First-principles data

Rb2GaB5O10·4H2O (space group C2221) was studied in r2SCAN shifted to the HSE06 gap, where its direct absorption onset at α = 1 μm⁻¹ equals 7.34 eV, its calculated E_onset − Eg equals 0.47 eV, its direct absorption onset at α = 10 μm⁻¹ equals 8.21 eV, its direct optical absorption coefficient α at λ = 589 nm equals 0.00 per μm and its ideal solar conversion efficiency of a 0.5 micron thick PV cell without phonon-assisted absorption equals 0.0 %.